Computed values

optB86b-vdW predicts that RbRuOF5 in P1 has a conventional cell volume (8 atoms) of 124.0 Å³. r2SCAN+rVV10 gives Ba2Cu2H5Br in P63/mmc a conventional cell volume (Z = 2) of 366.0 Å³. r2SCAN gives orthorhombic Gd$_2$Zr$_2$O$_7$ in Amm2 a unit cell volume (Z = 4) of 583.9 Å³ and a volume per atom of 13.27 Å³. BLYP+U gives orthorhombic BeZn$_2$Se$_3$ in Imm2 a conventional cell volume (Z = 2) of 270.0 Å³. PBEsol predicts that Ag3AsSe3 in R3c has a cell volume (hexagonal axes, Z = 6) of 935.5 Å³ and a volume per atom of 22.27 Å³. r2SCAN gives cubic LiMgPdSb in F$\bar{4}$3m a volume of the unit cell (Z = 4) of 275.0 Å³. r2SCAN gives Ti4Ga3C6 in P63/mmc a unit cell volume (Z = 2) of 283.9 Å³. LDA predicts that cubic TiRhAuSn in F$\bar{4}$3m has a unit-cell volume of 261.1 Å³, a number of formula units Z of 4 and a volume per atom of 16.32 Å³. r2SCAN predicts that orthorhombic Ag$_2$GeSSe$_2$ in Cmc2$_1$ has a unit cell volume (Z = 4) of 585.9 Å³. r2SCAN+rVV10 predicts that monoclinic C$_{18}$H$_{16}$Ge in C2/c has a volume of the unit cell of 1438 Å³ and a number of formula units Z of 4. PBEsol predicts that orthorhombic AgInTeS in I2$_1$2$_1$2$_1$ has a unit cell volume (16 atoms) of 448.6 Å³. SOGGA gives orthorhombic TiV$_2$NbO$_8$ in C222 a unit cell volume (Z = 2) of 272.7 Å³ and a volume per atom of 11.36 Å³. r2SCAN predicts that monoclinic ThRuSi$_2$ in P2$_1$/m has a unit cell volume (Z = 2) of 148.6 Å³. r2SCAN gives tetragonal Cs$_2$Th(AsO$_4$)$_2$ in I4$_1$/amd a unit cell volume of 1007 Å³ and a number of formula units Z of 4. PBEsol predicts that tetragonal BaAgGe$_3$ in I4mm has a unit cell volume (Z = 2) of 222.5 Å³. r2SCAN gives Ba3ZnTe2O9 in P-3m1 a unit cell volume (Z = 1) of 215.5 Å³.